Computed values

DFT-PBEsol run on B2 RuGa in Pm-3m, no. 221 finished: cell volume V = 26.72 Å³, number of formula units Z = 1
PBEsol+D3(BJ) run on trigonal barium disilicide finished: cell volume V (3 atoms) = 70.98 Å³
MACE-MPA-0 (machine-learned potential) run on iron nickel boride FeNiB in Fmmm, no. 69 finished: cell volume V = 214.0 Å³, number of formula units Z = 8
DFT-PBE run on NaCl-type hafnium carbide finished: cell volume V = 99.83 Å³, number of formula units Z = 4
DFT (LDA) run on Ni3Ag3Sn2 in R3m finished: cell volume V (hexagonal axes, Z = 3) = 355.2 Å³
hybrid DFT (HSE06) run on Pt2InSn intermetallic in P4/mmm, no. 123 finished: cell volume V (4 atoms) = 72.19 Å³
optB88-vdW run on cadmium chloride in P-3m1, no. 164 finished: cell volume V (Z = 1) = 75.62 Å³
DFT (r2SCAN) run on AgCuGa intermetallic in Cc, no. 9 finished: cell volume V = 176.6 Å³, number of formula units Z = 4